First-principles data

RbCu9HgMnSb4S13 in No. 5 by HSE06 hybrid DFT → volume of the unit cell 1247 Å³, number of atoms in the cell 58, volume per atom 21.50 Å³
Cd3SbI3 in No. 221 by GGA-PBEsol → volume of the conventional unit cell 218.6 Å³, number of atoms in the cell 7
WAl2C2 in No. 194 by HSE06 hybrid DFT → unit-cell volume (Z = 2) 111.5 Å³
B2 SiRu by GGA-PBE → unit cell volume (Z = 1) 25.34 Å³, volume per atom 12.67 Å³
tin dioxide in No. 20 by GGA-PBE → unit cell volume (24 atoms) 564.8 Å³
SbO2F in Cmc21 by r2SCAN+rVV10 → volume of the unit cell 197.3 Å³, number of atoms in the cell 16
sodium ferrite in No. 12 by GGA-PBE → conventional cell volume 86.90 Å³, number of formula units Z 2
Ta4Mn3Co in No. 47 by r2SCAN meta-GGA → conventional cell volume (8 atoms) 113.7 Å³, volume per atom 14.21 Å³
KGeSb in P3m1 by GGA-PBEsol → cell volume V (Z = 1) 92.78 Å³
molybdenum digermanide in No. 180 by r2SCAN meta-GGA → unit cell volume (9 atoms) 135.5 Å³, volume per atom 15.05 Å³
V2OsSi in No. 216 by r2SCAN meta-GGA → unit-cell volume (Z = 4) 209.9 Å³
TiRhCoCd in No. 216 by SevenNet-0 (machine-learned potential) → unit-cell volume (16 atoms) 238.4 Å³
iridarsenite (iridium diarsenide) by B3LYP → unit cell volume (Z = 4) 219.6 Å³
MgAlGaO4 in No. 74 by GGA-PBEsol → unit cell volume 279.5 Å³, number of formula units Z 4
LaCoIrGe2 in No. 119 by BLYP → unit cell volume (10 atoms) 194.3 Å³
Os4Ni5 in No. 139 by r2SCAN meta-GGA → unit-cell volume 219.2 Å³, number of atoms in the cell 18